{"formula": "SnP", "sg": "R-3m", "xc": "DFT (LDA)", "cell volume V (hexagonal axes, 12 atoms) [Å³]": 307.1, "volume per atom [Å³]": 25.59}
{"formula": "tetragonal BiTa₅O", "sg": "P4/mmm, No. 123", "xc": "r2SCAN+rVV10", "cell volume V [Å³]": 120.2, "number of atoms in the cell": 7}